Calculated properties

Rh2BiSb [Pmn2_1] by r²SCAN+rVV10 → volume 19 Å3/atom